Crystal & Space group & Case & Theory & Result \\
\hline
RbClO4 & Pnma & electrons & r2SCAN+SOC & Seebeck coefficient α for a doping density of 1e+18/cm³ at 600 K -511 μV K⁻¹; Seebeck coefficient α for a doping density of 1e+19/cm³ at 600 K -315 μV K⁻¹; Seebeck coefficient α for a doping density of 1e+20/cm³ at 600 K -137 μV K⁻¹ \\
Y$_{3}$NbO$_{7}$ & #2 & electrons in the conduction band & HSE06+SOC & Seebeck coefficient α for a doping density of 1e+18/cm³ at 600 K -709 μV K⁻¹; Seebeck coefficient α for a doping density of 1e+19/cm³ at 600 K -511 μV K⁻¹; Seebeck coefficient α for a doping density of 1e+20/cm³ at 600 K -314 μV K⁻¹; Seebeck coefficient α for a doping density of 1e+21/cm³ at 600 K -130 μV K⁻¹ \\